r²SCAN predicts that SrPd6Ga4 (P-6m2, hexagonal) has a resistivity times mean free path along worst axis of 18.9 ×10⁻¹⁶ Ω m².

r2SCAN+rVV10 predicts that the (100) surface of rock-salt SrTe (Fm-3m) has a surface energy of 0.43 J/m2.

r²SCAN gives CuGa3O6 (P21/m, monoclinic) a largest atomic moment of 1.04 μB, a magnetisation of 0.00 T and a lead of parallel spins over the best other order of -5 meV per magnetic atom.

r²SCAN predicts that PaPu4O10 (I4/m, tetragonal) has a site moments (Pa) of 0.08 μB and a site moments (Pu) of 3.84 μB.

r²SCAN predicts that La2GeSi2 (C2/m, monoclinic) has a states at the Fermi level of 0.43 per eV per atom.

r2SCAN+rVV10 gives a CuAu3(111) [Pm-3m]/Cu3Al(001) [Pmmn] junction a work of separation of 2.82 J/m², a shortest distance across of 2.46 Å and a contact potential of 0.633 eV.

r²SCAN gives VBr3 (vanadium(III) bromide) (C2/m, monoclinic) (ferromagnetic (100) sheets with alternating magnetization) a largest spin moment on one atom of 1.872 μB.

r²SCAN gives Ca3GaP3 (Cmce, orthorhombic) (T = 300 K) a frequency below which heat is carried in 100 nm grains (50%) of 56 cm-1 and a frequency below which heat is carried in 100 nm grains (90%) of 174 cm-1.

r2SCAN+D3(BJ) predicts that a two-dimensional structure of ScTeI (Pmmn, orthorhombic) (3 monolayers) has a surface ionization energy of 5.49 eV.

r2SCAN+rVV10 gives an Al(110) [Fm-3m]/Pr2O2Te(103) [I4/mmm] junction a shortest distance across of 1.83 Å and an interface dipole of 1.26 eV.

r2SCAN+rVV10 predicts that KBa2O (Cmme, orthorhombic) has a bulk modulus of 7 GPa.

HSE06 with spin–orbit coupling gives Zr2FePtSb2 (I-42d) a undoped conductivity over relaxation time (a, 900 K) of 0.0017 ×10¹⁸ per Ω m s and a undoped conductivity over relaxation time (c, 900 K) of 0.00068 ×10¹⁸ per Ω m s.

r²SCAN gives HfZr3BN3 (Pm-3m, cubic) an absorption of a small sphere in water (400 to 700 nm) of 26 μm²/μm³ and an absorption of a small sphere in water (700 to 1350 nm) of 8.8 μm²/μm³.

r²SCAN gives the (110) surface of AgCuZnSnSe4 (I-4) (remark: may be polar) a surface energy of 0.43 J/m2.

r2SCAN+rVV10 predicts that a Cu2HgSiS4(110) [Pmn21]/PtO2(110) [Pnnm] junction has a work of separation of 1.17 J/m², a shortest distance across of 1.95 Å and an interface dipole of -2.33 eV.

r²SCAN gives Ba2Pd6SiAs (R-3m, rhombohedral) an absorption of a small sphere in water (400 to 700 nm) of 19 μm²/μm³ and an absorption of a small sphere in water (700 to 1350 nm) of 7.3 μm²/μm³.

r²SCAN gives ZnO (zinc oxide) (P3m1, trigonal) an elastic constant (C11) of 215 GPa, an elastic constant (C12) of 128 GPa, an elastic constant (C13) of 109 GPa, an elastic constant (C33) of 233 GPa, an elastic constant (C44) of 36.0 GPa and an elastic constant (C14) of -13.8 GPa.

optB86b-vdW predicts that HgCl (mercurous chloride) (I4/mmm, tetragonal) has a theoretical band gap of 2.28 eV. Measurements on HgCl (I4/mmm) find a band gap of 3.5 eV.

r2SCAN+U predicts that Mn2HfWO8 (Cmmm, orthorhombic) has a magnetic moment of 0.00 μB/atom.

r²SCAN predicts that LaY4Cu5 (P4/mmm) has a theoretical band gap of 0.00 eV.

r2SCAN+rVV10 shifted to the HSE06 gap gives Na2YAcSe4 (P2/m, monoclinic) a refractive index at long wavelengths of 2.32, an electronic permittivity of 5.37, a refractive index at 589 nm of 2.46, a birefringence at long wavelengths of 0.115, a birefringence at 589 nm of 0.150 and a Abbe number of 11.

HSE06 gives Zr3SiO8 (I-42m, tetragonal) a theoretical band gap of 5.70 eV.

r2SCAN+rVV10 gives a substitutionally disordered alloy of GexRu1−xTe (x = 0.867) (R3m, rhombohedral) a mean nearest neighbour distances (Ge–Te) of 2.99 Å and a mean nearest neighbour distances (Ru–Te) of 2.75 Å.

HSEsol predicts that 27R-silicon carbide (biaxially strained by +0.8% in the (0001) plane) has a theoretical band gap of 2.83 eV. Experiment gives unstrained SiC (4H, P63mc) a band gap of 3.2 eV (indirect).

r2SCAN+U gives MnRhTeO6 (P-31c) an elastic constant (C11) of 269 GPa, an elastic constant (C12) of 114 GPa, an elastic constant (C13) of 58.8 GPa, an elastic constant (C33) of 133 GPa, an elastic constant (C44) of 34.3 GPa and an elastic constant (C15) of -16.1 GPa.

r2SCAN+U+rVV10 predicts that FrNiCl3 (P63/mmc, hexagonal) has an electron effective mass of 14.00 m_e.

r²SCAN predicts that MgAg2In (Fm-3m, cubic) has an electron phonon coupling lambda of 0.31, a three lowest branches share of lambda of 53 %, a superconducting temperature of 0.00 K, a superconducting temperature anisotropic of 0.00 K, a Sommerfeld coefficient with phonon enhancement of 2.5 mJ/(K² mol of formula units) and a states of both spins at Fermi level of 0.20 per eV per atom.

r2SCAN+rVV10 gives C3H6N6O (P21/c) an electron density of states mass of 12 m_e, an effective density of conduction states at 300 K of 1e+21 per cm³, a distance to the next conduction band of 0.00 eV, a hole density of states mass of 28 m_e, an effective density of valence states at 300 K of 3.8e+21 per cm³ and a distance to the next valence band of 0.00 eV.

r²SCAN gives NbRu5Ga4 (P4/mmm, tetragonal) a nearest neighbours (Ru–Ga) of 2.57 Å and a nearest neighbours (Nb–Ru) of 2.66 Å.

r2SCAN+rVV10 gives monolayer PbI2 on Rh(100) (remark: the sheet didn't stay whole) a unrelaxed work of separation of 1.99 J/m², a spacing of 2.35 Å, a work function of the contact of 5.20 eV and a change of vacuum level on adding the sheet of 0.0261 eV.

r2SCAN with HSE06 band edges gives Cs2HfF6 (cesium hexafluorohafnate) (P-3m1, trigonal) (remark: only lower bounds) a p type limit above valence band of 0.98 eV and a n type limit below conduction band of 0.60 eV.

PET-OMat-S (machine-learned potential) predicts that FeCo3Ni2 (P2/m, monoclinic) has a bulk modulus of 175 GPa.